Calculated properties

At the r2SCAN level, CaCo₄Sn₂Ge₄ in I-42m (remark: metallic, and in good metals electrons carry most of the heat) shows a bulk modulus divided by modulus of rigidity of 1.75, a longitudinal wave velocity of 5.44 km s⁻¹, a transverse acoustic velocity of 3.10 km s⁻¹, a mean sound speed of 3.44 km s⁻¹, a Debye temp. of 404 K and a minimum lattice thermal conductivity κ_min of 1.0 W/mK.
At the r2SCAN level, La₂PdCu₄Ge₃ in P-4m2 (remark: metallic, and in good metals electrons carry most of the heat) shows a bulk modulus divided by modulus of rigidity of 2.74, a longitudinal wave velocity of 4.47 km s⁻¹, a transverse acoustic velocity of 2.22 km s⁻¹, a mean sound speed of 2.49 km s⁻¹, a Debye temp. of 282 K and a minimum lattice thermal conductivity κ_min of 0.72 W/mK.
According to r²SCAN+rVV10, Y₆BiP₄ in Cmcm (remark: metallic, and in good metals electrons carry most of the heat) has a bulk modulus divided by modulus of rigidity of 1.65, a longitudinal wave velocity of 5.21 km s⁻¹, a transverse acoustic velocity of 3.02 km s⁻¹, a mean sound speed of 3.35 km s⁻¹, a Debye temp. of 341 K and a minimum lattice thermal conductivity κ_min of 0.73 W/mK.
According to r²SCAN+rVV10, Ba₄ZrSe₆ in R-3c has a bulk modulus divided by modulus of rigidity of 1.68, a longitudinal wave velocity of 3.81 km s⁻¹, a transverse acoustic velocity of 2.19 km s⁻¹, a mean sound speed of 2.44 km s⁻¹, a Debye temp. of 229 K and a minimum lattice thermal conductivity κ_min of 0.46 W/mK.
At the r2SCAN level, Ti2CoIr2AgAl2 in P-4m2 (remark: metallic, and in good metals electrons carry most of the heat) shows a bulk modulus divided by modulus of rigidity of 2.46, a longitudinal wave velocity of 5.45 km s⁻¹, a transverse acoustic velocity of 2.80 km s⁻¹, a mean sound speed of 3.13 km s⁻¹, a Debye temp. of 384 K and a minimum lattice thermal conductivity κ_min of 1.0 W/mK.
At the r2SCAN level, Hf4SnC2P in P-6m2 (remark: metallic, and in good metals electrons carry most of the heat) shows a bulk modulus divided by modulus of rigidity of 1.43, a longitudinal wave velocity of 5.32 km s⁻¹, a transverse acoustic velocity of 3.20 km s⁻¹, a mean sound speed of 3.54 km s⁻¹, a Debye temp. of 416 K and a minimum lattice thermal conductivity κ_min of 1.0 W/mK.
At the r2SCAN level, Y6CoRh5 in Cmmm (remark: metallic, and in good metals electrons carry most of the heat) shows a bulk modulus divided by modulus of rigidity of 2.52, a longitudinal wave velocity of 4.63 km s⁻¹, a transverse acoustic velocity of 2.36 km s⁻¹, a mean sound speed of 2.64 km s⁻¹, a Debye temp. of 291 K and a minimum lattice thermal conductivity κ_min of 0.71 W/mK.
At the r2SCAN level, SrAu₂In₅ in Immm (remark: metallic, and in good metals electrons carry most of the heat) shows a bulk modulus divided by modulus of rigidity of 2.57, a longitudinal wave velocity of 3.18 km s⁻¹, a transverse acoustic velocity of 1.61 km s⁻¹, a mean sound speed of 1.81 km s⁻¹, a Debye temp. of 184 K and a minimum lattice thermal conductivity κ_min of 0.42 W/mK.
According to r2SCAN, ZrTiSnO₆ in P4₂nm has a bulk modulus divided by modulus of rigidity of 2.11, a longitudinal wave velocity of 7.99 km s⁻¹, a transverse acoustic velocity of 4.31 km s⁻¹, a mean sound speed of 4.81 km s⁻¹, a Debye temp. of 629 K and a minimum lattice thermal conductivity κ_min of 1.8 W/mK.
At the r2SCAN level, BaMgAgSn2 in I-4m2 (remark: metallic, and in good metals electrons carry most of the heat) shows a bulk modulus divided by modulus of rigidity of 1.67, a longitudinal wave velocity of 3.74 km s⁻¹, a transverse acoustic velocity of 2.16 km s⁻¹, a mean sound speed of 2.40 km s⁻¹, a Debye temp. of 235 K and a minimum lattice thermal conductivity κ_min of 0.49 W/mK.
According to r2SCAN, Ni₉Al₂Si in P4/mmm (remark: metallic, and in good metals electrons carry most of the heat) has a bulk modulus divided by modulus of rigidity of 2.01, a longitudinal wave velocity of 6.73 km s⁻¹, a transverse acoustic velocity of 3.68 km s⁻¹, a mean sound speed of 4.10 km s⁻¹, a Debye temp. of 553 K and a minimum lattice thermal conductivity κ_min of 1.6 W/mK.
At the r2SCAN level, CrRh₃Zn₂ in P4/mmm (remark: metallic, and in good metals electrons carry most of the heat) shows a bulk modulus divided by modulus of rigidity of 2.49, a longitudinal wave velocity of 5.49 km s⁻¹, a transverse acoustic velocity of 2.80 km s⁻¹, a mean sound speed of 3.14 km s⁻¹, a Debye temp. of 394 K and a minimum lattice thermal conductivity κ_min of 1.1 W/mK.
According to r2SCAN, Ca2Pd3Si2 in C2/m (remark: metallic, and in good metals electrons carry most of the heat) has a bulk modulus divided by modulus of rigidity of 1.99, a longitudinal wave velocity of 4.67 km s⁻¹, a transverse acoustic velocity of 2.56 km s⁻¹, a mean sound speed of 2.86 km s⁻¹, a Debye temp. of 318 K and a minimum lattice thermal conductivity κ_min of 0.76 W/mK.
According to r2SCAN, RbBe2(BO3)F2 in R32 has a bulk modulus divided by modulus of rigidity of 1.42, a longitudinal wave velocity of 6.06 km s⁻¹, a transverse acoustic velocity of 3.65 km s⁻¹, a mean sound speed of 4.04 km s⁻¹, a Debye temp. of 518 K and a minimum lattice thermal conductivity κ_min of 1.4 W/mK.
According to r2SCAN, VCr2Ru5 in Fmm2 (remark: metallic, and in good metals electrons carry most of the heat) has a bulk modulus divided by modulus of rigidity of 2.21, a longitudinal wave velocity of 6.27 km s⁻¹, a transverse acoustic velocity of 3.33 km s⁻¹, a mean sound speed of 3.72 km s⁻¹, a Debye temp. of 467 K and a minimum lattice thermal conductivity κ_min of 1.3 W/mK.
At the r2SCAN level, Y₂NiIrZn in Imm2 (remark: metallic, and in good metals electrons carry most of the heat) shows a bulk modulus divided by modulus of rigidity of 3.15, a longitudinal wave velocity of 4.30 km s⁻¹, a transverse acoustic velocity of 2.03 km s⁻¹, a mean sound speed of 2.29 km s⁻¹, a Debye temp. of 254 K and a minimum lattice thermal conductivity κ_min of 0.65 W/mK.
According to r2SCAN, Hf₂FeP in P2₁/m (remark: metallic, and in good metals electrons carry most of the heat) has a bulk modulus divided by modulus of rigidity of 1.70, a longitudinal wave velocity of 4.98 km s⁻¹, a transverse acoustic velocity of 2.86 km s⁻¹, a mean sound speed of 3.17 km s⁻¹, a Debye temp. of 371 K and a minimum lattice thermal conductivity κ_min of 0.92 W/mK.
At the r2SCAN level, VWB₂ in Pmc2₁ (remark: metallic, and in good metals electrons carry most of the heat) shows a bulk modulus divided by modulus of rigidity of 1.46, a longitudinal wave velocity of 7.54 km s⁻¹, a transverse acoustic velocity of 4.51 km s⁻¹, a mean sound speed of 4.99 km s⁻¹, a Debye temp. of 697 K and a minimum lattice thermal conductivity κ_min of 2.0 W/mK.
At the r2SCAN level, half-Heusler TiIrSb in F-43m shows a bulk modulus divided by modulus of rigidity of 2.41, a longitudinal wave velocity of 5.06 km s⁻¹, a transverse acoustic velocity of 2.62 km s⁻¹, a mean sound speed of 2.93 km s⁻¹, a Debye temp. of 325 K and a minimum lattice thermal conductivity κ_min of 0.80 W/mK.
At the r2SCAN level, Ag₆Mo₂O₇ClF₃ in P3m1 shows a bulk modulus divided by modulus of rigidity of 8.03, a longitudinal wave velocity of 3.65 km s⁻¹, a transverse acoustic velocity of 1.19 km s⁻¹, a mean sound speed of 1.36 km s⁻¹, a Debye temp. of 164 K and a minimum lattice thermal conductivity κ_min of 0.55 W/mK.
According to r2SCAN, cubic antiperovskite Ca₃SbN has a bulk modulus divided by modulus of rigidity of 1.16, a longitudinal wave velocity of 6.01 km s⁻¹, a transverse acoustic velocity of 3.81 km s⁻¹, a mean sound speed of 4.19 km s⁻¹, a Debye temp. of 440 K and a minimum lattice thermal conductivity κ_min of 0.94 W/mK.
According to r2SCAN, KCo₂S₂ in I4/mmm (remark: metallic, and in good metals electrons carry most of the heat) has a bulk modulus divided by modulus of rigidity of 1.73, a longitudinal wave velocity of 4.84 km s⁻¹, a transverse acoustic velocity of 2.76 km s⁻¹, a mean sound speed of 3.07 km s⁻¹, a Debye temp. of 346 K and a minimum lattice thermal conductivity κ_min of 0.83 W/mK.
According to r2SCAN, MgFe₃Rh₄ in R-3m (remark: metallic, and in good metals electrons carry most of the heat) has a bulk modulus divided by modulus of rigidity of 1.86, a longitudinal wave velocity of 5.98 km s⁻¹, a transverse acoustic velocity of 3.35 km s⁻¹, a mean sound speed of 3.72 km s⁻¹, a Debye temp. of 464 K and a minimum lattice thermal conductivity κ_min of 1.2 W/mK.
According to r²SCAN+rVV10, Mn₂PdTe₆ in P-31m (remark: metallic, and in good metals electrons carry most of the heat) has a bulk modulus divided by modulus of rigidity of 2.37, a longitudinal wave velocity of 3.01 km s⁻¹, a transverse acoustic velocity of 1.56 km s⁻¹, a mean sound speed of 1.75 km s⁻¹, a Debye temp. of 177 K and a minimum lattice thermal conductivity κ_min of 0.39 W/mK.